Calculated properties

[r²SCAN] NaGeBr3 (R-3): volume = 32.3 Å3/atom
[r²SCAN+rVV10] MoKrI3 (#162): magnetization M = 0.00 μ_B/atom
[PBE+D3(BJ)] ScSbSeTe2 (#8), isolated sheet, 2-layer-thick film: cleavage energy Ecl = 0.44 J/m^2
[GGA-PBE] Al2InGaSb4 (#111) (remark: doubtful: it includes the strain energy of another functional's geometry): energy of mixing ΔE_mix (reference states: Al3InSb4 and InGa3Sb4, both in space group P-43m) = 1.809 meV per atom